Computed values

r2SCAN predicts that the (10-10) facet of intermetallic CaAu2In (space group P63/mmc) (8.1 Å thick film) has a surface energy of 1.01 J/m².
r2SCAN predicts that intermetallic Fe7Co (space group C2/m) has a mean Bader charge (Fe) of 0.04 e and a mean Bader charge (Co) of -0.27 e.
vdW-DF3-opt2 predicts that Al5As4Sb (space group R3m) (remark: doubtful: it includes the strain energy of another functional's geometry) has an energy of formation of -0.43 eV per atom.
r2SCAN+U gives VP2O7 (space group P21) an energy above hull of 0.0 meV/atom and a density of 2.97 g/cm³.
LDA gives Na2FrAsSe4 (space group I-42m) a lowest optical phonon at the zone centre (negative if imaginary) of 20.75 cm⁻¹.
r2SCAN+U gives CaNpO8Se2 (space group P-1) an energy above hull of 0.0 meV/atom and a density of 5.09 g/cm³.
r2SCAN gives intermetallic Sr2Ag4In5 (space group Fmmm) a states at the Fermi level per eV per atom of its element (Sr 4d) of 0.37, a states at the Fermi level per eV per atom of its element (Ag 4d) of 0.051, a states at the Fermi level per eV per atom of its element (In 5s) of 0.075 and a states at the Fermi level per eV per atom of its element (In 5p) of 0.44.
r2SCAN shifted to the HSE06 gap gives tungstic oxide (space group P-421m) a refractive index at long wavelengths of 2.25, an electronic permittivity of 5.05, a refractive index at 589 nm of 2.36, a birefringence at long wavelengths of 0.067, a birefringence at 589 nm of 0.098 and an onset of direct absorption at 1 per μm of 3.67 eV. When WO3 (P21/c) is measured, the refractive index is 2.5 (single crystal, 298 K, mean of principal indices, modified Chaulnes method), the electronic permittivity is 5 (300 K) and the size of the birefringence is 0.42 (single crystal, 298 K, maximum birefringence, modified Chaulnes method).
r2SCAN gives niobium monohydride (space group Cccm) an elastic constant (C44) of 88.8 GPa, an elastic constant (C55) of 59.5 GPa and an elastic constant (C66) of 64.8 GPa.
r2SCAN+U gives the lithium gallium uranium chloride LiGaUCl6 (space group P-31c) a sizes of spin moments (with spin-orbit coupling, U) of 1.77 μB and a net spin moment (with spin-orbit coupling) of 1.90 μB per formula unit.
r2SCAN predicts that NbRh7 (space group Fm-3m) has a bulk modulus of 275 GPa.
r2SCAN gives MgSrBaTeO6 (space group F-43m) an electron density of states mass of 0.39 m_e, an effective density of conduction states at 300 K of 6e+18 per cm³, a distance to the next conduction band of 2.73 eV, a hole mass of 2.0 m_e, a hole density of states mass of 6.2 m_e and an effective density of valence states at 300 K of 3.9e+20 per cm³.